Calculated properties

Q: What does DFT (r2SCAN) give for LaNi3PdB [P6/mmm]?
A: The electrons per atom (filled shells, Pd 4d) is 9.3, the band centre from the Fermi level (filled shells, Pd 4d) is -3.12 eV, the electrons per atom (filled shells, B 2p) is 2.7 and the band centre from the Fermi level (filled shells, B 2p) is -4.36 eV.

Task: estimate the DFT (r2SCAN) result for Zr3AlC2 MAX phase [P63/mmc].
Answer: states at the Fermi level 0.26 per eV per atom

Q: What does DFT (r2SCAN) give for LiC2O2 [C2/m] (+2% biaxial strain in the (010) plane)?
A: The calculated band gap is 2.6 eV.

Q: What does DFT (r2SCAN) give for Ga₄Ca₂Ba [Immm]?
A: The energy of formation is -0.5 eV/atom.

Q: What does DFT (r2SCAN) give for Ti₃Te₂Se₂ [C2/m]?
A: The nearest neighbours (Ti–Se) is 2.58 Å and the nearest neighbours (Ti–Te) is 2.79 Å.

Q: What does DFT (r2SCAN) give for Cu₄PtY [F-43m]?
A: The nearest neighbours (Cu–Cu) is 2.46 Å, the nearest neighbours (Pt–Cu) is 2.90 Å and the nearest neighbours (Y–Cu) is 2.90 Å.

Q: What does r2SCAN+rVV10 shifted to the HSE06 gap give for AuFrBr₂Cl [I4/mmm]?
A: The refractive index at 589 nm (across c) is 1.31 and the refractive index at 589 nm (along c) is 2.09.

Q: What does DFT (r2SCAN) give for α-P₃N₅ [C2/c]?
A: The elastic constant (C11) is 312 GPa, the elastic constant (C12) is 106 GPa, the elastic constant (C13) is 88.7 GPa, the elastic constant (C22) is 214 GPa, the elastic constant (C23) is 126 GPa and the elastic constant (C33) is 238 GPa.

Q: What does DFT (r2SCAN) give for Al₂GaRh₃ [P4/mmm]?
A: The interband ε2 (0.5 eV) is 16, the interband ε2 (0.75 eV) is 20, the interband ε2 (1 eV) is 21, the interband ε2 (1.25 eV) is 19, the interband ε2 (1.5 eV) is 17 and the interband ε2 (2 eV) is 14.

Task: estimate the r2SCAN with HSE06 band edges result for a ZrRu₂ contact on Si(001) (remark: this method failed its lab check).
Answer: electron barrier 0.44 eV and hole barrier 0.68 eV

Task: estimate the r2SCAN + SOC result for YSc2N3 [Immm].
Answer: valence spin splitting 0.00 meV, valence spin splitting coefficient α 0.00 eV Å, conduction spin splitting 0.00 meV and conduction spin splitting coefficient α 0.00 eV Å

Task: estimate the MACE-MPA-0 (machine-learned potential) result for CdCaOS [P6₃mc].
Answer: volume 20 Å³/atom

Q: What does DFT (r2SCAN) give for CuTi₃N [Cmcm]?
A: The elastic constant (C44) is 90.6 GPa, the elastic constant (C55) is 96.5 GPa and the elastic constant (C66) is 86.6 GPa.

Q: What does DFT (r2SCAN) give for CoPd2Pt8 [C2/m]?
A: The site moments (Co) is 2.33 μB and the site moments (Pd) is 0.21 μB.

Task: estimate the r2SCAN+rVV10 result for VTlCs₂Se₄ [I-42m].
Answer: energy above hull 33 meV/atom, cohesive energy 3.52 eV/atom, density 5.03 g/cm³ and formation energy with spin-orbit coupling -1.049 eV/atom

Q: What does r2SCAN + SOC give for hole carriers in Cu₄SrAs₂ [R-3m] (remark: The undoped crystal's own electrons and holes change the coefficient by 10 μV/K or more up to 10²¹ per cm³ at 300 K, up to 10²¹ at 600 K and up to 10²¹ at 900 K, and the second set's often at heavier doping and lower temperature too. Those values, of which some even have their sign reversed, hang on the overlap, and on giving electrons and holes the same relaxation time. r2SCAN can close a real gap. HSE06 gives these bands no gap)?
A: The Seebeck coefficient at 600 K (doping 1e+18 per cm³) is -19 μV/K, the Seebeck coefficient at 600 K (doping 1e+19 per cm³) is -19 μV/K, the Seebeck coefficient at 600 K (doping 1e+20 per cm³) is -19 μV/K and the Seebeck coefficient at 600 K (doping 1e+21 per cm³) is -13 μV/K.

Q: What does DFT (r2SCAN) give for Y₆SiP₂S₃ [C2/m]?
A: The colour CIELAB (L*) is 58, the colour CIELAB (a*) is 2, the colour CIELAB (b*) is -1 and the colour CIELAB (C*) is 2.

Q: What does r2SCAN and r2SCAN+rVV10 give for W3MoSe2S6 [P3m1] (remark: signs depend on the cell's orientation)?
A: The electrons' part of the Pockels coefficient (r33) is 0.25 pm/V, the electrons' part of the Pockels coefficient (r51) is 0.10 pm/V, the electrons' part of the Pockels coefficient (r13) is 0.04 pm/V and the electrons' part of the Pockels coefficient (r22) is 0.02 pm/V.

Task: estimate the r2SCAN+rVV10 result for C₁₁H₁₆ClNO₃ [P-1].
Answer: electron density of states mass 16 m_e, effective density of conduction states at 300 K 1.6e+21 per cm³, distance to the next conduction band 0.00 eV, hole mass 6.1 m_e, hole density of states mass 6.6 m_e and effective density of valence states at 300 K 4.2e+20 per cm³

Q: What does r2SCAN+U give for NpAg₃Rb₄Br₁₂ [Im-3m]?
A: The states at the Fermi level is 0.17 per eV per atom.

Task: estimate the r2SCAN0 result for Ti₂Na₂As₂O [I4/mmm].
Answer: volume 18 Å³/atom

Task: estimate the DFT (r2SCAN) result for Mg₃YRb₂F₁₂ [R-3m].
Answer: calculated band gap 0.0 eV

Q: What does r2SCAN+D3(BJ) give for Sn₂ZrS₅Se [P3m1] (biaxially strained by -0.8% in the (0001) plane) (remark: without LO-TO splitting)?
A: The top optical phonon is 360 cm-1.

Task: estimate the r2SCAN+rVV10 result for a SrZn₂P₂(0001)/SrWO₄(101) junction.
Answer: work of separation 0.62 J/m², shortest distance across 2.07 Å and interface dipole 1.54 eV